Computed values

According to DFT (r2SCAN), the (100) face of Pt2AgAu3 (Amm2) (slab: large) has a ΔE_OH* (r2SCAN) of 0.63 eV, a ΔE_OOH* (r2SCAN) of 3.78 eV and an adsorption energy of OH relative to that of OOH at the r²SCAN level of -3.15 eV.